Calculated properties

L12 Ir$_3$Ti was studied in PBEsol+DMFT, where its electronic specific-heat coefficient γ equals 7.016 mJ/(mol K²).
Within r²SCAN, GaLa$_2$Rh$_2$ [Immm] is found to have a formation energy relative to the convex hull of 29 meV per atom, an energy of cohesion of 5.14 eV per atom, a DOS(E$_F$) of 0.68 per eV per atom, a bare Sommerfeld coefficient of 8.00 mJ/(mol K²) and a ρ of 8.33 g/cm^3.
Se$_{0.6}$As$_{0.28}$In$_{0.12}$ glass was studied in r2SCAN+rVV10 (remark: a learned potential made the glass), where its lattice vibrational entropy at room temperature equals 5.05 k_B per atom and its ZPE equals 25.1 meV per atom.
Ta2V3Ge [R-3m] was studied in PBEsol+DMFT, where its electronic specific-heat coefficient γ equals 14.412 mJ/(mol K²).
KNiP3O9 [R3] was studied in r2SCAN+U, where its entropy of lattice vibrations at 50 K equals 17 J/(mol K), its entropy of lattice vibrations at 100 K equals 62 J/(mol K), its entropy of lattice vibrations at 200 K equals 155 J/(mol K), its entropy of lattice vibrations at 298 K equals 237 J/(mol K), its entropy of lattice vibrations at 600 K equals 421 J/(mol K) and its entropy of lattice vibrations at 1000 K equals 582 J/(mol K).
Within r²SCAN, CsP$_2$S$_7$V [C2] is found to have a C$_V$ at 50 K of 73 J/(mol K), a C$_V$ at 100 K of 135 J/(mol K), a C$_V$ at 200 K of 205 J/(mol K), a C$_V$ at 298 K of 235 J/(mol K), a C$_V$ at 600 K of 263 J/(mol K) and a C$_V$ at 1000 K of 271 J/(mol K).
defect chalcopyrite CdGa$_2$S$_4$ [I-4] was studied in a learned potential, harmonic, at constant volume, without any electrons' part, on a structure that the potential relaxed and DFT didn't, where its MLIP harmonic C$_V$(298 K) equals 155.4 J/(mol K). Experimentally, it has a heat capacity of 162 J/(mol K) (300 K).
CaPtAgAl5 [Imm2] was studied in r²SCAN, where its formation energy relative to the convex hull equals 57 meV per atom, its energy of cohesion equals 4.10 eV per atom, its DOS(E$_F$) equals 0.25 per eV per atom, its bare Sommerfeld coefficient equals 4.80 mJ/(mol K²), its ρ equals 5.33 g/cm^3 and its formation energy per atom including spin-orbit coupling equals -0.526 eV per atom.
Within r²SCAN, Pt$_2$Ru$_3$Ta$_2$ [C2/m] is found to have a formation energy relative to the convex hull of 101 meV per atom, an energy of cohesion of 7.05 eV per atom, a DOS(E$_F$) of 0.66 per eV per atom, a bare Sommerfeld coefficient of 10.92 mJ/(mol K²), a ρ of 16.59 g/cm^3 and a formation energy per atom including spin-orbit coupling of -0.453 eV per atom.
Within r²SCAN, Fe$_4$NiRh [C2/m] is found to have a formation energy relative to the convex hull of 46 meV per atom, an energy of cohesion of 4.89 eV per atom, a DOS(E$_F$) of 0.80 per eV per atom, a bare Sommerfeld coefficient of 11.28 mJ/(mol K²) and a ρ of 8.69 g/cm^3.
Cu$_2$F$_8$KSn [P-1] was studied in r2SCAN+U, where its formation energy relative to the convex hull equals 98 meV per atom, its DOS(E$_F$) equals 0.38 per eV per atom, its bare Sommerfeld coefficient equals 10.7 mJ/(mol K²), its ρ equals 4.05 g/cm^3 and its formation energy per atom including spin-orbit coupling equals -2.299 eV per atom.
Within r2SCAN+rVV10, harmonic, at constant volume, In$_4$PtSr [Cmcm] is found to have a r²SCAN-calculated harmonic lattice heat capacity C$_v$ at 298 K of 146.4 J/(mol K).
LaSi$_3$Ti [P6$_3$/mmc] was studied in r²SCAN, where its formation energy relative to the convex hull equals 25 meV per atom, its energy of cohesion equals 5.24 eV per atom, its DOS(E$_F$) equals 0.28 per eV per atom, its bare Sommerfeld coefficient equals 3.35 mJ/(mol K²) and its ρ equals 4.66 g/cm^3.
Zr2TiNi2Pd2As4 [Pm] was studied in r²SCAN, where its formation energy relative to the convex hull equals 32 meV per atom, its energy of cohesion equals 4.93 eV per atom, its DOS(E$_F$) equals 0.16 per eV per atom, its bare Sommerfeld coefficient equals 4.3 mJ/(mol K²) and its ρ equals 7.79 g/cm^3.
Within PET-OMAD-S (machine-learned potential), Mo$_3$Ti [P4/mmm] is found to have an entropy S at T = 298.15 K of 114.08 J/(mol K).
AuCoIn$_3$ [P3m1] (at 9 GPa) was studied in PBEsol+DMFT, where its electronic specific-heat coefficient γ equals 4.285 mJ/(mol K²).
Within PBEsol+DMFT, Co$_2$Ni$_3$Pt$_2$ [Cmmm] is found to have an electronic specific-heat coefficient γ of 112.63 mJ/(mol K²).
Within r²SCAN, MgNiSn$_4$ [I4/mcm] is found to have a formation energy relative to the convex hull of 142 meV per atom, an energy of cohesion of 3.23 eV per atom, a DOS(E$_F$) of 0.36 per eV per atom, a bare Sommerfeld coefficient of 5.04 mJ/(mol K²), a ρ of 6.88 g/cm^3 and a formation energy per atom including spin-orbit coupling of 0.009 eV per atom.
Ge$_3$Pt$_2$ [P6$_3$/mmc] was studied in PET-MAD, harmonic, on a structure that the potential relaxed and DFT didn't, where its MLIP ratio of the top to the bottom of the first phonon gap (1 if gapless) equals 1, its zero-point energy from a machine-learned potential equals 24.7 meV per atom and its S$_{vib}$ (298 K, MLIP) equals 200.5 J/(mol K).
InPd [Pm-3m] was studied in r²SCAN, where its mean linear expansion coefficient α at room temperature equals 18.85 ppm/K, its heat-capacity-weighted average of the mode Grüneisen parameters at room temperature equals 3.225, its molar heat capacity at constant pressure and 300 K equals 51.84 J/(mol K) and its entropy S at T = 298.15 K equals 89.90 J/(mol K).
paramontroseite O$_2$V was studied in r2SCAN+U, where its formation energy relative to the convex hull equals 81 meV per atom, its DOS(E$_F$) equals 0.07 per eV per atom, its bare Sommerfeld coefficient equals 0.51 mJ/(mol K²) and its ρ equals 4.30 g/cm^3. In experiments on O2V (Pnma), the density is 4 g/cm³ (paramontroseite, orthorhombic).
Co$_2$CuIn [P4/mmm] was studied in PBEsol+DMFT, where its electronic specific-heat coefficient γ equals 75.12 mJ/(mol K²).
spinel CdSe$_4$Y$_2$ was studied in r2SCAN+rVV10, where its entropy of lattice vibrations at 50 K equals 39.2 J/(mol K), its entropy of lattice vibrations at 100 K equals 107.8 J/(mol K), its entropy of lattice vibrations at 200 K equals 209.3 J/(mol K), its entropy of lattice vibrations at 298 K equals 275.1 J/(mol K), its entropy of lattice vibrations at 600 K equals 394.1 J/(mol K) and its entropy of lattice vibrations at 1000 K equals 483.0 J/(mol K).
SrCu2Al5 [Immm] was studied in r²SCAN, where its formation energy relative to the convex hull equals 0.0 meV per atom, its energy of cohesion equals 3.77 eV per atom, its DOS(E$_F$) equals 0.25 per eV per atom, its bare Sommerfeld coefficient equals 4.64 mJ/(mol K²) and its ρ equals 4.07 g/cm^3.
LaNi2Sn [Pmma] was studied in r²SCAN, where its formation energy relative to the convex hull equals 21 meV per atom, its energy of cohesion equals 4.61 eV per atom, its DOS(E$_F$) equals 0.77 per eV per atom, its bare Sommerfeld coefficient equals 7.24 mJ/(mol K²), its ρ equals 7.87 g/cm^3 and its formation energy per atom including spin-orbit coupling equals -0.490 eV per atom.
Al$_3$Co$_2$Ru [P4/mmm] was studied in r²SCAN, where its formation energy relative to the convex hull equals 20 meV per atom, its energy of cohesion equals 5.01 eV per atom, its DOS(E$_F$) equals 0.29 per eV per atom, its bare Sommerfeld coefficient equals 4.08 mJ/(mol K²) and its ρ equals 6.87 g/cm^3.
Within r²SCAN, La$_3$N$_4$Zr [Cmmm] is found to have a formation energy relative to the convex hull of 64 meV per atom, an energy of cohesion of 6.16 eV per atom, a DOS(E$_F$) of 0.19 per eV per atom, a bare Sommerfeld coefficient of 3.60 mJ/(mol K²) and a ρ of 7.08 g/cm^3.
Within r²SCAN, AlCuGeS$_4$ [I-4] is found to have a C$_V$ at 50 K of 35.0 J/(mol K), a C$_V$ at 100 K of 80.5 J/(mol K), a C$_V$ at 200 K of 131.6 J/(mol K), a C$_V$ at 298 K of 151.9 J/(mol K), a C$_V$ at 600 K of 168.7 J/(mol K) and a C$_V$ at 1000 K of 172.2 J/(mol K).
Ca2Pt [P-62m] was studied in r²SCAN, where its formation energy relative to the convex hull equals 20 meV per atom, its energy of cohesion equals 4.08 eV per atom, its DOS(E$_F$) equals 0.38 per eV per atom, its bare Sommerfeld coefficient equals 2.70 mJ/(mol K²), its ρ equals 5.92 g/cm^3 and its formation energy per atom including spin-orbit coupling equals -0.765 eV per atom.
MgBe2Te3 [Cc] was studied in r2SCAN+rVV10, where its entropy of lattice vibrations at 50 K equals 25.2 J/(mol K), its entropy of lattice vibrations at 100 K equals 66.6 J/(mol K), its entropy of lattice vibrations at 200 K equals 132.6 J/(mol K), its entropy of lattice vibrations at 298 K equals 181.8 J/(mol K), its entropy of lattice vibrations at 600 K equals 279.0 J/(mol K) and its entropy of lattice vibrations at 1000 K equals 354.0 J/(mol K).
Au$_2$Al with copper occupying 2 out of 16 gold sites and indium occupying 2 out of 8 aluminum sites was studied in r²SCAN, where its relative formation volume ΔV$_f$/V$_{elements}$ equals -3.86 %, its Δ$_f$H equals -0.260 eV/atom and its energy with respect to the most stable combination of other phases equals 0.023 eV/atom.
Within PBEsol+DMFT, Ni$_4$Pt [Immm] is found to have an electronic specific-heat coefficient γ of 71.55 mJ/(mol K²).